Computed values

1. alpha-Si2W: DFT (PBEsol) unit cell volume 80.27 Å³, number of formula units Z 2
2. Be2CuIr (P4/mmm): r2SCAN meta-GGA unit cell volume (4 atoms) 40.92 Å³, volume per atom 10.23 Å³
3. Al12AuPtSr2 (I4/mmm): r2SCAN meta-GGA unit cell volume 646.2 Å³, number of formula units Z 2
4. AgBiO2 (C2/c): r2SCAN meta-GGA unit cell volume (Z = 4) 251.0 Å³
5. CaCd3O4 (Pm-3m): r2SCAN+rVV10 unit cell volume 104.2 Å³, number of atoms in the cell 8, volume per atom 13.03 Å³
6. Al4Cu5 (I4/mmm): r2SCAN meta-GGA unit cell volume 231.7 Å³, number of atoms in the cell 18, volume per atom 12.87 Å³
7. CaSn2Zn2 (C2/m): r2SCAN meta-GGA unit cell volume (10 atoms) 234.7 Å³
8. F6Hg2NaTl (Pmc21): r2SCAN+rVV10 unit cell volume 310.2 Å³, number of formula units Z 2
9. MnO5ScTh (Pc): r2SCAN+U unit cell volume 985.6 Å³, number of atoms in the cell 80
10. Cr15Fe2Gd2 (R-3m): PBE+U unit cell volume (hexagonal axes, 57 atoms) 778.1 Å³
11. NTi: DFT (PBEsol) unit cell volume (8 atoms) 74.41 Å³
12. ScTaV2Re2 (Imm2): MACE-MPA-0 (machine-learned potential) unit cell volume 195.1 Å³, number of atoms in the cell 12
13. ClIn (Fm-3m): DFT-LDA unit cell volume 234.0 Å³, number of formula units Z 4
14. BaF4Mg (Cmc21): r2SCAN0 unit cell volume (Z = 4) 343.0 Å³, volume per atom 14.29 Å³
15. Co4FeZn3 (P4/mmm): DFT (PBEsol) unit cell volume (8 atoms) 89.88 Å³
16. AsCaMgSbSr (Cmc21): DFT (PBEsol) unit cell volume (Z = 4) 573.5 Å³
17. Sb2TeSe2 (C2/m): r2SCAN meta-GGA unit cell volume (Z = 4) 626.2 Å³
18. InSbTe3 (Pnma): r2SCAN+rVV10 unit cell volume 667.6 Å³, number of formula units Z 4
19. AsGa2P (Pmn21): DFT (PBEsol) unit cell volume 170.6 Å³, number of formula units Z 2
20. Si2GeC (P-4m2): PET-OMat-S (machine-learned potential) unit cell volume 61.35 Å³, number of formula units Z 1
21. Mg2SeTe (P3m1): PET-MAD-S 1.6+D3(BJ) (machine-learned potential) unit cell volume 117.4 Å³, number of formula units Z 1
22. PtRu (P4/mmm): optB88-vdW unit cell volume (Z = 1) 29.65 Å³
23. F9Pd2PtRb3 (P-3m1): r2SCAN meta-GGA unit cell volume 242.2 Å³, number of atoms in the cell 15
24. TiW3 (P2/m): r2SCAN+D3(BJ)-ATM unit cell volume 63.00 Å³, number of formula units Z 1
25. Ca2NNbO3 (Pca21): r2SCAN+rVV10 unit cell volume (Z = 4) 374.9 Å³
26. CaFHO (Pmn21): r2SCAN meta-GGA unit cell volume (8 atoms) 97.07 Å³, volume per atom 12.13 Å³
27. Cu4Sb2Sr (R-3m): r2SCAN+SOC unit cell volume (hexagonal axes, 21 atoms) 407.5 Å³
28. Cd3STe3Zn (R3m): HSE06 hybrid DFT unit cell volume (hexagonal axes) 747.3 Å³, number of atoms in the cell 24, volume per atom 31.14 Å³
29. Rh4Si2Zr (Pnma): r2SCAN meta-GGA unit cell volume 398.4 Å³, number of atoms in the cell 28
30. HgSe2Te3Zn4 (R3m): HSE06 hybrid DFT unit cell volume (hexagonal axes, 30 atoms) 835.4 Å³, volume per atom 27.85 Å³
31. Nb3O8Ta (C222): r2SCAN meta-GGA unit cell volume 287.0 Å³, number of formula units Z 2
32. HfRaSe3 (C2/m): r2SCAN+rVV10 unit cell volume 581.2 Å³, number of atoms in the cell 20